Calculated properties

When rhombohedral Cs4Rb3NaBr8 (R-3m, #166) is calculated with r2SCAN+rVV10, the computed band gap is 4.70 eV. When rhombohedral HgInPSe (R3m, #160) is calculated with DFT (PBEsol), the elastic constant C44 is 19.01 GPa, the Poisson's ratio (Hill average) is 0.331, the longitudinal speed of sound in a polycrystal is 3.672 km/s, the transverse speed of sound in a polycrystal is 1.846 km/s and the elastic Debye temperature is 205.5 K. When monoclinic Ca4Bi2O9 (P21/c, #14) is calculated with r2SCAN meta-GGA, the energy above hull is 0.0 meV/atom, the cohesive energy is 4.82 eV/atom, the density is 5.83 g/cm³ and the formation energy with spin-orbit coupling is -2.197 eV/atom. We ran HSE06 with spin–orbit coupling on mobile holes (h⁺) in trigonal Ba3ZrSn2O9 (P-3m1, #164) and found that its Seebeck coefficient at 300 K (doping 1e+18 per cm³) is 733 μV/K, its Seebeck coefficient at 300 K (doping 1e+19 per cm³) is 535 μV/K, its Seebeck coefficient at 300 K (doping 1e+20 per cm³) is 338 μV/K and its Seebeck coefficient at 300 K (doping 1e+21 per cm³) is 151 μV/K. We ran r2SCAN with spin–orbit coupling on n-type carriers in monoclinic Sr2WO5 (C2/c, #15) and found that its Seebeck coefficient at 600 K (doping 1e+18 per cm³) is -636 μV/K, its Seebeck coefficient at 600 K (doping 1e+19 per cm³) is -439 μV/K, its Seebeck coefficient at 600 K (doping 1e+20 per cm³) is -253 μV/K and its Seebeck coefficient at 600 K (doping 1e+21 per cm³) is -119 μV/K. We ran r2SCAN+rVV10 on melt-quenched amorphous ZnO-SnO2-Al2O3 (25.9 mol% SnO2 and 3.6 mol% Al2O3, balance ZnO) (remark: a learned potential made the glass) and found that its Cahill-Pohl minimum thermal conductivity at 300 K is 0.99 W/(m K), its Cahill-Pohl minimum thermal conductivity at high temperature is 1.1 W/(m K), its longitudinal speed of sound is 5.28 km/s and its transverse speed of sound is 2.68 km/s. When tetragonal Mg5Rh4Pt (P4/mmm, #123) is calculated with r2SCAN meta-GGA, the colour CIELAB (L*) is 82, the colour CIELAB (a*) is 1, the colour CIELAB (b*) is 5 and the colour CIELAB (C*) is 5. When orthorhombic InTa2Se4 (Imm2, #44) is calculated with r2SCAN+rVV10, the volume is 24.4 Å³ per atom. We ran r2SCAN+rVV10 on the cotunnite-type BaH2(100)/chalcopyrite AgGaTe2(101) interface and found that its work of separation is 0.824 J/m², its shortest distance across is 1.72 Å and its interface dipole is -0.723 eV. We ran PET-OMat-S (machine-learned potential) on trigonal TaTi3Sb2P2 (P3m1, #156) (remark: without LO-TO splitting) and found that its top optical phonon is 411 cm⁻¹. We ran r2SCAN and r2SCAN+rVV10 on monoclinic BaCaSiS4 (P21/m, #11) (remark: has imaginary modes) and found that its electronic permittivity is 4.57, its refractive index is 2.14, its birefringence is 0.024, its reflectance below the gap is 0.131, its electronic polarisability is 22.2 Å³ per formula unit and its highest polar longitudinal frequency is 597 cm-1. We ran HSE06+D3 on orthorhombic Hg4TeS3 (Pmn21, #31) and found that its energy of formation is -0.21 eV per atom.